First-principles data

[DFT-r2SCAN] monoclinic Pa₂OF₈ (space group No. 12): electrons per atom (filled shells, F 2p) = 5.4, band centre from the valence band top (filled shells, F 2p) = -2.26 eV
[DFT-r2SCAN] monoclinic thallium thorium fluoride (TlThF₅) (space group No. 14): electrons per atom (filled shells, Tl 6s) = 1.9, band centre from the valence band top (filled shells, Tl 6s) = -1.49 eV, electrons per atom (filled shells, Tl 6p) = 0.4, band centre from the valence band top (filled shells, Tl 6p) = -2.78 eV, electrons per atom (filled shells, Th 6d) = 1.1, band centre from the valence band top (filled shells, Th 6d) = -3.64 eV
[r²SCAN+rVV10] monoclinic C₆H₁₅CdN₉O₃ (space group No. 9): electrons per atom (filled shells, N 2p) = 3.4, band centre from the valence band top (filled shells, N 2p) = -3.92 eV, electrons per atom (filled shells, H 1s) = 0.6, band centre from the valence band top (filled shells, H 1s) = -5.50 eV
[r²SCAN+rVV10] orthorhombic C₁₁H₁₂Au₂Cl₈N₂ (space group No. 46): electrons per atom (filled shells, N 2p) = 3.0, band centre from the valence band top (filled shells, N 2p) = -6.39 eV, electrons per atom (filled shells, H 1s) = 0.7, band centre from the valence band top (filled shells, H 1s) = -5.66 eV, electrons per atom (filled shells, Au 5d) = 9.0, band centre from the valence band top (filled shells, Au 5d) = -3.45 eV
[DFT-r2SCAN] monoclinic intermetallic V₂Pd₆Pt (space group No. 12): electrons per atom (filled shells, V 3d) = 3.7, band centre from the Fermi level (filled shells, V 3d) = -2.03 eV, electrons per atom (filled shells, Pd 4d) = 9.3, band centre from the Fermi level (filled shells, Pd 4d) = -3.09 eV, electrons per atom (filled shells, Pt 5d) = 9.0, band centre from the Fermi level (filled shells, Pt 5d) = -3.68 eV
[DFT-r2SCAN] orthorhombic intermetallic Sr₅CaAg₂ (space group No. 71): electrons per atom (filled shells, Ag 4d) = 9.9, band centre from the Fermi level (filled shells, Ag 4d) = -5.15 eV
[r²SCAN+rVV10] monoclinic Cd₃AsI₂Cl (space group No. 6): electrons per atom (filled shells, Cd 4d) = 10, band centre from the valence band top (filled shells, Cd 4d) = -8.22 eV, electrons per atom (filled shells, As 4s) = 1.8, band centre from the valence band top (filled shells, As 4s) = -10.04 eV, electrons per atom (filled shells, As 4p) = 4.5, band centre from the valence band top (filled shells, As 4p) = -1.50 eV
[DFT-r2SCAN] BaMn3As3 (space group P63/m): electrons per atom (filled shells, Ba 5p) = 6.0, band centre from the Fermi level (filled shells, Ba 5p) = -13.86 eV, electrons per atom (filled shells, Mn 3d) = 5.6, band centre from the Fermi level (filled shells, Mn 3d) = -2.97 eV, electrons per atom (filled shells, As 4s) = 1.8, band centre from the Fermi level (filled shells, As 4s) = -11.04 eV
[DFT-r2SCAN] Sr2NiPd3Sn4 (space group P-4m2): electrons per atom (filled shells, Ni 3d) = 9.0, band centre from the Fermi level (filled shells, Ni 3d) = -1.52 eV, electrons per atom (filled shells, Pd 4d) = 9.4, band centre from the Fermi level (filled shells, Pd 4d) = -3.34 eV, electrons per atom (filled shells, Sn 5s) = 1.5, band centre from the Fermi level (filled shells, Sn 5s) = -7.52 eV
[DFT-r2SCAN] Fe3Al (space group P2/m): electrons per atom (filled shells, Fe 3d) = 6.8, band centre from the Fermi level (filled shells, Fe 3d) = -2.52 eV, electrons per atom (filled shells, Al 3p) = 2.7, band centre from the Fermi level (filled shells, Al 3p) = -4.04 eV
[DFT-r2SCAN] SrSnN2 (space group I-42d): electrons per atom (filled shells, Sn 5s) = 1.0, band centre from the valence band top (filled shells, Sn 5s) = -8.13 eV, electrons per atom (filled shells, Sn 5p) = 1.2, band centre from the valence band top (filled shells, Sn 5p) = -2.98 eV, electrons per atom (filled shells, N 2p) = 4.5, band centre from the valence band top (filled shells, N 2p) = -1.85 eV
[r²SCAN+rVV10] triclinic C₁₆H₁₃Br₄N (space group No. 2): electrons per atom (filled shells, Br 4p) = 5.0, band centre from the valence band top (filled shells, Br 4p) = -2.95 eV
[DFT-r2SCAN] orthorhombic barium rhodium silicide (Ba₂Rh₅Si₄) (space group No. 69): electrons per atom (filled shells, Ba 5p) = 6.0, band centre from the Fermi level (filled shells, Ba 5p) = -13.50 eV, electrons per atom (filled shells, Rh 4d) = 8.5, band centre from the Fermi level (filled shells, Rh 4d) = -3.12 eV, electrons per atom (filled shells, Si 3p) = 2.8, band centre from the Fermi level (filled shells, Si 3p) = -3.85 eV
[r²SCAN+rVV10] tetragonal sodium silver bromide (NaAg₂Br₃) (space group No. 139): electrons per atom (filled shells, Ag 4d) = 9.9, band centre from the valence band top (filled shells, Ag 4d) = -2.50 eV, electrons per atom (filled shells, Br 4p) = 5.6, band centre from the valence band top (filled shells, Br 4p) = -2.88 eV
[r²SCAN+rVV10] trigonal cesium rubidium thallium hydride (Cs₃RbTl₂H₆) (space group No. 164): electrons per atom (filled shells, Cs 5p) = 5.9, band centre from the valence band top (filled shells, Cs 5p) = -9.11 eV, electrons per atom (filled shells, Rb 4p) = 6.0, band centre from the valence band top (filled shells, Rb 4p) = -11.60 eV, electrons per atom (filled shells, Tl 6s) = 1.6, band centre from the valence band top (filled shells, Tl 6s) = -4.91 eV
[DFT-r2SCAN] monoclinic silver palladium fluoride (Ag₂PdF₈) (space group No. 12): electrons per atom (filled shells, Ag 4d) = 9.3, band centre from the valence band top (filled shells, Ag 4d) = -2.35 eV, electrons per atom (filled shells, Pd 4d) = 7.6, band centre from the valence band top (filled shells, Pd 4d) = -3.75 eV, electrons per atom (filled shells, F 2p) = 5.6, band centre from the valence band top (filled shells, F 2p) = -3.25 eV